With r2SCAN+rVV10, we obtain for Ba3InN in C2/m a field gradient Vzz (In) of 8.53 ×10²¹ V/m², a field gradient's asymmetry (In) of 0.27, a quadrupole coupling size (In) of 159 MHz and a highest NQR line (In) of 26.4 MHz.
Calculations on Ba6Sr2Pd in Fm-3m with r²SCAN yield a field gradient Vzz (Ba) of -1.98 ×10²¹ V/m², a field gradient's asymmetry (Ba) of 0.00, a quadrupole coupling size (Ba) of 11.3 MHz, a highest NQR line (Ba) of 5.65 MHz, a field gradient Vzz (Sr) of 0.00 ×10²¹ V/m² and a field gradient Vzz (Pd) of 0.00 ×10²¹ V/m².
Calculations on Er2CdS4 spinel with r²SCAN yield a field gradient Vzz (Cd) of 0.00 ×10²¹ V/m², a field gradient Vzz (S) of 5.67 ×10²¹ V/m², a field gradient's asymmetry (S) of 0.00, a quadrupole coupling size (S) of 9.52 MHz and a highest NQR line (S) of 4.76 MHz.
With r2SCAN+rVV10, we obtain for FrKH2 in R-3m a field gradient Vzz (H) of 0.00 ×10²¹ V/m².
Calculations on La2YAg2Al7 in R-3m with r²SCAN yield a field gradient Vzz (Ag) of -3.64 ×10²¹ V/m² and a field gradient's asymmetry (Ag) of 0.00.
With r²SCAN, we obtain for YBiO2S in P3m1 a field gradient Vzz (Y) of -0.58 ×10²¹ V/m², a field gradient's asymmetry (Y) of 0.00, a field gradient Vzz (Bi) of -10.1 ×10²¹ V/m², a field gradient's asymmetry (Bi) of 0.00, a quadrupole coupling size (Bi) of 103 MHz and a highest NQR line (Bi) of 17.2 MHz.
With r²SCAN, we obtain for LaMgPt2Ga2 in P-3m1 a field gradient Vzz (La) of -8.51 ×10²¹ V/m², a field gradient's asymmetry (La) of 0.00, a quadrupole coupling size (La) of 42.4 MHz, a highest NQR line (La) of 9.08 MHz, a field gradient Vzz (Mg) of 0.46 ×10²¹ V/m² and a field gradient's asymmetry (Mg) of 0.00.
With r²SCAN, we obtain for SrScZrPt2 in I-4m2 a field gradient Vzz (Sr) of 5.02 ×10²¹ V/m², a field gradient's asymmetry (Sr) of 0.00, a quadrupole coupling size (Sr) of 37.0 MHz, a highest NQR line (Sr) of 6.17 MHz, a field gradient Vzz (Sc) of 3.81 ×10²¹ V/m² and a field gradient's asymmetry (Sc) of 0.00.
With r2SCAN+U, we obtain for α-BiFeO3 a field gradient Vzz (O) of -3.49 ×10²¹ V/m², a field gradient's asymmetry (O) of 0.23, a quadrupole coupling size (O) of 2.16 MHz and a highest NQR line (O) of 0.641 MHz.
Calculations on Cs2SeOF4 in Cmcm with r²SCAN yield a field gradient Vzz (Se) of -50.9 ×10²¹ V/m², a field gradient's asymmetry (Se) of 0.00, a field gradient Vzz (O) of 14.6 ×10²¹ V/m², a field gradient's asymmetry (O) of 0.05, a quadrupole coupling size (O) of 9.03 MHz and a highest NQR line (O) of 2.71 MHz.
With r²SCAN, we obtain for Ag5GaAl2 in Pbam a field gradient Vzz (Ga) of 1.42 ×10²¹ V/m², a field gradient's asymmetry (Ga) of 0.26, a quadrupole coupling size (Ga) of 5.87 MHz, a highest NQR line (Ga) of 2.97 MHz, a field gradient Vzz (Al) of -0.37 ×10²¹ V/m² and a field gradient's asymmetry (Al) of 0.95.
With r2SCAN+rVV10, we obtain for EuTc2O8 in P-3m1 a field gradient Vzz (Tc) of 4.83 ×10²¹ V/m², a field gradient's asymmetry (Tc) of 0.00, a quadrupole coupling size (Tc) of 15.1 MHz and a highest NQR line (Tc) of 2.51 MHz.
With r²SCAN, we obtain for HfPdGa2 in P4/mmm a field gradient Vzz (Hf) of 5.30 ×10²¹ V/m², a field gradient's asymmetry (Hf) of 0.00, a quadrupole coupling size (Hf) of 432 MHz, a highest NQR line (Hf) of 92.5 MHz, a field gradient Vzz (Pd) of -0.42 ×10²¹ V/m² and a field gradient's asymmetry (Pd) of 0.00.
Calculations on SrLaCuTeSe2 in Cmcm with r2SCAN+rVV10 yield a field gradient Vzz (Sr) of -3.60 ×10²¹ V/m², a field gradient's asymmetry (Sr) of 0.12, a quadrupole coupling size (Sr) of 26.6 MHz, a highest NQR line (Sr) of 4.42 MHz, a field gradient Vzz (La) of 4.35 ×10²¹ V/m² and a field gradient's asymmetry (La) of 0.40.
With r2SCAN+U, we obtain for TlAlVF6 in Imma a field gradient Vzz (Tl) of -5.92 ×10²¹ V/m², a field gradient's asymmetry (Tl) of 0.12, a field gradient Vzz (Al) of 1.26 ×10²¹ V/m², a field gradient's asymmetry (Al) of 0.02, a quadrupole coupling size (Al) of 4.46 MHz and a highest NQR line (Al) of 1.34 MHz.
With r2SCAN+U, we obtain for KGdCu2F8 in I422 a field gradient Vzz (K) of 1.99 ×10²¹ V/m², a field gradient's asymmetry (K) of 0.00, a quadrupole coupling size (K) of 2.90 MHz, a highest NQR line (K) of 1.45 MHz, a field gradient Vzz (Gd) of 5.55 ×10²¹ V/m² and a field gradient's asymmetry (Gd) of 0.00.